{"compound": "tetragonal V2CrZn", "space_group": "P4/mmm", "method": "DFT-r2SCAN", "logarithmic volume derivative of the magnetic moment": 6.85, "K [GPa]": 166}
{"compound": "triclinic C7H12", "space_group": "P-1", "method": "the Bethe-Salpeter equation (on r2SCAN's bands)", "BSE binding energy of the lowest singlet exciton [eV]": 1.058, "energy offset ΔE of the lowest optically bright exciton from the lowest singlet state [meV]": 0.000, "energy difference ΔE between the first non-dark singlet state and the lowest singlet state [meV]": 0.000, "total oscillator strength density of the lowest-lying bright exciton [per nm³]": 3.43, "oscillator strength of the first bright exciton along its strongest polarization direction [per nm³]": 10.3, "exciton singlet–triplet splitting [meV]": 2342.4}
{"compound": "tetragonal Ba2HfSe2S2", "space_group": "I4/mmm", "system": "hydrogen at an interstitial site", "method": "r2SCAN+rVV10 with HSE06 band edges", "(+/0) donor level above the valence band [eV]": 1.40, "donor ionization energy (+/0) [eV]": 0.01}
{"compound": "triclinic C18H9BF10N2", "space_group": "P-1", "method": "r2SCAN+rVV10", "enthalpy of formation [eV atom⁻¹]": -0.53}
{"compound": "orthorhombic Pt2Te", "space_group": "Cmcm", "method": "r2SCAN+D4", "elastic shear modulus [GPa]": 36, "modulus of elasticity [GPa]": 90}
{"compound": "tetragonal RuPtCuAl6", "space_group": "P4mm", "method": "DFT-HSE06", "calculated band gap [eV]": 0.00}
{"compound": "tetragonal Rb4Mn3Cl10", "space_group": "I4/mmm", "method": "DFT-HSE06", "maximum absolute site-projected moment within Mn spheres [μ_B]": 4.46}
{"compound": "tetragonal AgMg2GeSe4", "space_group": "I-42m", "method": "r2SCAN+rVV10", "net spin moment [μB/atom]": 0.09}
{"compound": "rhombohedral double perovskite Ba2BiSbO6", "system": "+2% (0001) biaxial strain, out-of-plane dimension fixed", "method": "DFT-r2SCAN", "wavenumber of the lowest-lying optical phonon at the Brillouin zone centre (negative if imaginary) [cm⁻¹]": 51.00, "direction-averaged optical dielectric constant": 4.973, "isotropically averaged refractive index n(λ → ∞)": 2.230, "birefringence (n_e − n_o)": -0.051}
{"compound": "ZnBeGe2N4", "space_group": "I-4", "system": "Mo on Ge's site", "method": "r2SCAN, against HSE06's band edges", "depth of the donor charge transition level from the CBM [eV]": 1.61, "depth of the deepest CTL from the closest band edge [eV]": 1.61}
{"compound": "CsZnTiCl6", "space_group": "C2", "method": "r2SCAN+U+rVV10", "chlorine 3p occupation number per atom": 5.6, "barycentre of the filled part of the Cl 3p band referenced to the valence band edge E_v [eV]": -2.97}
{"compound": "lautite (CuAsS)", "system": "(001) slab, top layer S, then As", "method": "DFT-r2SCAN", "direction-averaged surface stress (tensile positive) [N/m]": -0.7}